Calculated properties

When hexagonal Rb₃Na₃MgS₄ (rubidium sodium magnesium sulfide) (P6₃mc) is calculated with r2SCAN+rVV10, the calculated E_g^dir is 3.02 eV.
We ran SCAN on nitratine (NaNO3) (R-3c) (at 7.5 GPa) (remark: doubtful) and found that its hole effective mass (harmonic mean over directions) is 6.231 m_0.
We ran PBEsol+D3(BJ) on LiAlSi (F-43m) (-2% biaxial strain in the (110) plane) and found that its strain energy per atom is 7.463 meV per atom and its mean in-plane stress (negative in compression) is -3.699 GPa.
We ran r²SCAN on B2 OsTi (on the lattice of TiMo) and found that its calculated band gap E_g is 0.00 eV. As measured, unstrained OsTi (B2, Pm-3m) has a band gap of 0 eV (a metal, no gap).
When LaNi2 (I41/amd) (element: Ni) is calculated with r²SCAN, the average Ni 2p3/2 screening shift is -0.25 eV.
We ran r²SCAN on tetragonal LiCdIn₂P₃ (lithium cadmium indium phosphide) (I4̄m2) and found that its heat of formation is -0.41 eV atom⁻¹.
When cubic intermetallic K₃Li (Fm3̄m) is calculated with WC, the DOS within ~0.4 eV of E_F is 0.683 states/eV per atom.
We ran G0W0 with spin-orbit coupling on monoclinic Ga₂SrAsH₂ (Cm) and found that its calculated band gap E_g is 1.59 eV.
When orthorhombic Sc₃Ru₂Ge₃ (scandium ruthenium germanide) (Cmcm) is calculated with GGA-PBEsol, the net transport spin polarization along the majority-spin direction is 0.0 %.
We ran DD-r2SCANH with spin-orbit coupling on Sr2ZnBeF8 (P21) and found that its calculated band gap E_g is 11.64 eV.
When hexagonal intermetallic SrPt₂Zn₃ (P6/mmm) is calculated with r²SCAN, the crystal density is 10.17 g/cc, the atomisation energy per atom is 3.59 eV atom⁻¹ and the Fermi-level density of states is 0.38 per eV per atom.
When hexagonal TaNbC₂ (tantalum niobium carbide) (P6̄m2) is calculated with GGA-PBEsol, the DOS within ~0.2 eV of E_F is 0.841 states/eV per atom and the mean Fermi speed is 3.297 10⁵ m/s.